Calculated properties

Ca2MgRhO6 (space group C2/m) | r2SCAN | unit cell volume 228.2 Å³ | number of formula units Z 2